Computed values

crystal & symmetry & system & functional & initial state part of the shift [eV] \\
\hline
Ca$_6$MoO$_8$ & I4/mmm & O 1s core level, reference: IrO2, in space group 136 & r2SCAN & -1.43 \\
LaTa$_7$O$_{19}$ (lanthanum heptatantalate) & P$\bar{6}$c2 & La 3d core level, reference: fcc lanthanum, in space group 225 & r2SCAN & -3.26 \\